Simulation summary

With PBEsol+DMFT, we obtain for Co1 Ga1 Ni2 (space group P4/mmm) a linear specific heat coefficient γ of 44.68 mJ/(mol K²).
Calculations on As1 Ba1 Li1 (space group P-6m2) with DFT (PBEsol) yield a min. optical phonon freq. at Γ (imag. as negative) of 78.88 cm⁻¹, a coefficient of linear expansion at 300 K averaged over the three principal axes of 17.34 ppm/°C, a linear thermal expansion coefficient perpendicular to the c axis at 300 K of 16.79 ppm/°C, a c-axis coefficient of thermal expansion (CTE) at 300 K of 18.45 ppm/°C, a Gruneisen gamma at 300 K of 1.338 and an isobaric heat capacity Cp at T = 300 K of 70.35 J/(mol K).